Calculated properties

Within GGA-PBEsol, Sc6InBi2S3 (C2/m) is found to have a unit cell volume of 497.8 Å³ and a number of formula units Z of 2. Within MACE-MPA-0 (machine-learned potential), orthorhombic Mg2La3In (#65) is found to have a unit cell volume (12 atoms) of 371.6 Å³.